Simulation summary

* LiNd2RhO6 (space group P21/c): r2SCAN (remark: 4f levels left out) net magnetic moment excluding 4f moments 2 μB per formula unit, magnetization excluding 4f moments 0.20 T, percent spin polarization at the Fermi level excluding 4f moments -100
* Tl3Tm3US8 (space group R-3m): r²SCAN+rVV10 net magnetic moment excluding 4f moments 0.00 μB per formula unit